* marcasite-type RuAs2 (Pnnm): DFT (r2SCAN) unit-cell volume 101.4 Å³, number of atoms in the cell 6
* KCo2O3 (P21): r²SCAN+U volume of the conventional unit cell 168.0 Å³, number of atoms in the cell 12, volume per atom 14.00 Å³
* Ba6Sc3AlO12 (Amm2): DFT (PBEsol) cell volume 703.7 Å³, number of formula units Z 2
* Ta3NbAs4O4 (P1): DFT (PBEsol) cell volume V 183.7 Å³, number of formula units Z 1, volume per atom 15.31 Å³
* tetragonal MgBeS2 (I-42d): hybrid DFT (HSE06) cell volume V 289.0 Å³, number of atoms in the cell 16
* FeCrF6 (Fm-3m): r²SCAN+U unit-cell volume 449.6 Å³, number of atoms in the cell 32
* CsCl-type CsI (Pm-3m): DFT (PBEsol) unit cell volume (Z = 1) 87.54 Å³
* monoclinic PtAu5 (C2/m): DFT (PBEsol) volume of the conventional unit cell (Z = 2) 199.3 Å³